At the r²SCAN level, In1 Ir1 Zr1 (Pnma) shows a Zr-4d N(EF) per eV per Zr atom of 0.70, an Ir-5d N(EF) per eV per Ir atom of 0.30, an In-5s N(EF) per eV per In atom of 0.026 and an In-5p N(EF) per eV per In atom of 0.28.

At the r²SCAN level, La6PdCu (I4/mmm) shows a La-5d N(EF) per eV per La atom of 0.99, a La-4f N(EF) per eV per La atom of 0.11, a Pd-4d N(EF) per eV per Pd atom of 0.24 and a Cu-3d N(EF) per eV per Cu atom of 0.12.